Compound & Space group & Theory & Result \\
\hline
WIr2Pt4 & C2/m & DFT (r2SCAN) & enthalpy of formation -0.18 eV per atom \\
GaAs0.5625P0.4375/Al0.875Ga0.125As0.4375P0.5625 on GaAs0.1875P0.8125(001) & - & HSE06 + SOC & conduction band offset E$_{c}$(second layer) − E$_{c}$(first layer) -0.513 eV; valence band offset E$_{v}$(first layer) − E$_{v}$(second layer) 0.602 eV; calculated E$_{g}$(first layer) 1.848 eV; calculated E$_{g}$(second layer) 1.937 eV \\